{"formula": "B1 lanthanum mononitride", "xc": "revPBE", "cell volume [Å³]": 153.3, "number of formula units Z": 4, "volume per atom [Å³]": 19.16}
{"formula": "orthorhombic plumbous chloride", "xc": "optB86b-vdW", "cell volume (Z = 4) [Å³]": 312.1}
{"formula": "YbSe2", "sg": "Pa-3, No. 205", "xc": "r²SCAN", "cell volume [Å³]": 327.0, "number of atoms in the cell": 12}
{"formula": "NiCo3Rh2", "sg": "P3m1, No. 156", "xc": "SevenNet-0 (machine-learned potential)", "cell volume (Z = 1) [Å³]": 73.12}
{"formula": "Ag6SiCrO8", "sg": "R3, No. 146", "xc": "PET-OMat-S (machine-learned potential)", "cell volume (hexagonal axes, 48 atoms) [Å³]": 735.7}
{"formula": "In2Au5Ag", "sg": "I4/mmm, No. 139", "xc": "r²SCAN", "cell volume [Å³]": 294.7, "number of formula units Z": 2}
{"formula": "In3La", "sg": "Pm-3m, No. 221", "xc": "vdW-DF-cx", "cell volume (Z = 1) [Å³]": 104.8}
{"formula": "Al5Ni3Fe2", "sg": "C2/m, No. 12", "xc": "PBEsol", "cell volume [Å³]": 231.6, "number of formula units Z": 2}
{"formula": "GaNiSc2", "sg": "P4/mmm, No. 123", "xc": "MACE-MPA-0 (machine-learned potential)", "cell volume (4 atoms) [Å³]": 69.59}
{"formula": "NbLuC2", "sg": "R-3m, No. 166", "xc": "r²SCAN", "cell volume (hexagonal axes, 12 atoms) [Å³]": 150.2, "volume per atom [Å³]": 12.52}
{"formula": "Ba2NiGe", "sg": "Cm", "xc": "PBEsol", "cell volume (8 atoms) [Å³]": 273.5, "volume per atom [Å³]": 34.18}
{"formula": "TiCoSb", "sg": "P4/nmm", "xc": "PBEsol", "cell volume (6 atoms) [Å³]": 95.22}
{"formula": "MgAl2O4 spinel", "sg": "Fd-3m", "xc": "r2SCANh", "cell volume (56 atoms) [Å³]": 524.2}
{"formula": "Cs6AuSbTe", "sg": "Imm2", "xc": "r2SCAN+rVV10", "cell volume [Å³]": 1009, "number of formula units Z": 2}
{"formula": "Cu4TiTe4", "sg": "I-42m", "xc": "PET-OMat-S (machine-learned potential)", "cell volume [Å³]": 434.9, "number of atoms in the cell": 18, "volume per atom [Å³]": 24.16}
{"formula": "2H-tantalum disulphide", "xc": "HSE06+D3(BJ)", "cell volume [Å³]": 107.9, "number of atoms in the cell": 6}